Simulation summary

Q: What does Stillinger-Weber (force field) give for ordered Cd0.25Zn0.75Te (P-4m2)?
A: The cell volume V is 237.6 Å³, the number of atoms in the cell is 8 and the volume per atom is 29.71 Å³.

Task: estimate the WC result for CdSrSi (P63/mmc).
Answer: cell volume (6 atoms) 154.5 Å³ and volume per atom 25.74 Å³

Q: What does HSE give for Ti4NbCu3 (P4/mmm) (remark: doubtful)?
A: The unit cell volume (Z = 1) is 123.2 Å³.

Task: estimate the GGA-PBEsol result for LiGaO2 (I41/amd).
Answer: conventional cell volume 139.2 Å³ and number of atoms in the cell 16

Q: What does r²SCAN give for Cu6Si2O7 (C2/m)?
A: The conventional cell volume is 1011 Å³ and the number of atoms in the cell is 90.

Q: What does GGA-PBE give for Ba2H3NS6 (P-62m)?
A: The volume of the conventional unit cell (Z = 1) is 266.1 Å³.

Q: What does HSE give for SnCu32Ba15O32 (I-4m2)?
A: The unit cell volume (160 atoms) is 2653 Å³.

Task: estimate the GGA-PBE result for Fe23B3C3 (R3m).
Answer: unit cell volume (hexagonal axes) 874.4 Å³, number of atoms in the cell 87 and volume per atom 10.05 Å³

Task: estimate the rev-vdW-DF2 result for Ru3Nb2Y (P4/mmm).
Answer: unit cell volume (6 atoms) 102.5 Å³ and volume per atom 17.08 Å³

Task: estimate the GGA-PBE result for sodium tungstate (Na2WO4) (Fd-3m).
Answer: volume of the unit cell 790.7 Å³ and number of atoms in the cell 56

Task: estimate the r²SCAN result for strontium orthotellurate (Sr3TeO6) (R-3).
Answer: unit cell volume (hexagonal axes) 973.8 Å³ and number of formula units Z 6

Task: estimate the r²SCAN result for TlGa15Mo8O48 (Fmm2).
Answer: unit-cell volume (288 atoms) 3021 Å³ and volume per atom 10.49 Å³